Simulation summary

| Compound | Symmetry | System | Method | Remark | Result |
|---|---|---|---|---|---|
| MnZnGa | P4/nmm | - | HISS | doubtful | lowest optical phonon frequency at Γ (imaginary shown as negative) 62.80 cm^-1 |
| MoS3 | Imma | -2% biaxial strain in the (001) plane | r²SCAN | - | lowest optical phonon frequency at Γ (imaginary shown as negative) -203.4 cm^-1 |
| TaTi3C2N2 | P-6m2 | - | PET-OMat-S (machine-learned potential) | - | lowest optical phonon frequency at Γ (imaginary shown as negative) 98.76 cm^-1 |
| Y2AlN3 | Immm | +2.4% biaxial strain in the (010) plane, other dimensions held | r2SCAN+D3(BJ)-ATM | - | lowest optical phonon frequency at Γ (imaginary shown as negative) -291.3 cm^-1; ⟨ε∞⟩ 7.681; static refractive index n(0) averaged over directions 2.771 |
| gamma′-Ni3Al | - | +2% uniaxial strain along [001] | GGA-PBEsol | - | lowest optical phonon frequency at Γ (imaginary shown as negative) 208.3 cm^-1 |
| Hf4Mo | C2/m | - | PET-OMAD-S (machine-learned potential) | - | lowest optical phonon frequency at Γ (imaginary shown as negative) 41.19 cm^-1 |
| Cd2HgMgS4 | Pmm2 | - | PET-OMat-S (machine-learned potential) | - | lowest optical phonon frequency at Γ (imaginary shown as negative) 32.57 cm^-1 |
| Cd3Zn2Te5 | I-4m2 | - | r²SCAN | - | lowest optical phonon frequency at Γ (imaginary shown as negative) 31.04 cm^-1 |